Simulation summary

compound; space group; case; functional; result
Ca4In; I4/m, No. 87; -; r2SCAN; lowest optical phonon at the zone centre (negative if imaginary) 89.20 cm⁻¹
Y0.875Ca0.125TiO3; Pnma, No. 62; statistically disordered mixed crystal; HSE06; calculated band gap 1.50 eV
Gd2CCl; R-3m, No. 166; -; PBEsol; "current weighted mean free path at 300 K 6.4 nm; currents spin polarisation towards the majority 0.0 %"
cubic LaSb(100) deposited on cubic CsH(100); -; -; r²SCAN+rVV10; "shortest distance across 2.80 Å; interface dipole 2.90 eV"